Calculated properties

[HSE] B4 Ta1 Y1 (space group P6/mmm) (remark: doubtful: it includes the strain energy of another functional's geometry): ΔE_f = -0.82 eV atom⁻¹
[HSE] C16H18Cl2N2O10Pd (space group P-1): calculated smallest valence-to-conduction band separation at the same k-point = 3.81 eV, calculated band gap including spin-orbit coupling = 3.78 eV
[r²SCAN] Ni2 Sn3 (space group R-3c): DOS at the Fermi level (SOC included) = 0.53 per eV per atom
[r²SCAN+rVV10] Co1 Sb3 Th5 (space group P63/mcm): calculated E_gap = 0.00 eV
[r²SCAN] AlNpO3 (space group R-3c): electron mass m* in the basal (ab) plane = 1.4 m_e, electron effective mass along c = 1.4 m_e
[GW (G₀W₀@HSE06)] Au1 Cu1 F6 (space group R-3): VBM splitting between the two spin channels = 1.66 eV, absolute energy difference between the majority- and minority-spin CBMs = 1.03 eV, quasiparticle weight at the valence band maximum = 0.68, quasiparticle weight at the conduction band minimum = 0.60
[r²SCAN] O6 Ti1 Zr2 (space group P42/mnm), at T = 300 K: median mean free path Λ of thermal energy carriers = 5.5 nm, median group velocity v_g of the heat carriers = 3.8 km s⁻¹, τ_median of heat-conducting phonons = 1.5 ps
[r²SCAN] cubic perovskite BaNbO3 (space group Pm-3m): rigidity modulus = 99 GPa, Young's modulus of elasticity = 253 GPa
[r²SCAN+U] Gd1 Mo1 Na1 O6 Ti1 (space group P21) (remark: the magnetic order is undecided): maximum atomic magnetic moment μ_max = 6.85 μB, net magnetization = 0.00 T, lowest energy among non-FM spin configurations, referenced to FM = -9 meV per magnetic atom
[band alignment in G0W0 (on r²SCAN's bands)] MgGaIO6 (space group P42nm), (110) surface, atoms: as cut: surface IP (G0W0) = 10.21 eV, E_vac − E_CBM (G_0W_0) = 6.57 eV
[r²SCAN] Ag1 Ba3 O9 Ru2 (space group P-3m1): Ag 4d projected DOS at the Fermi level (states/eV per Ag atom) = 0.54, Ba 5d projected DOS at the Fermi level (states/eV per Ba atom) = 0.069, Ru 4d projected DOS at the Fermi level (states/eV per Ru atom) = 1.27, O 2p projected DOS at the Fermi level (states/eV per O atom) = 0.44
[HSE] Mn3 S6 Tl2 (space group C2/m): calculated band gap in one spin channel = 2.00 eV